First-principles data

[r²SCAN] ZrPtGa₅ (P4/mmm): interband ε2 (3 eV) = 17, interband ε2 (5 eV) = 11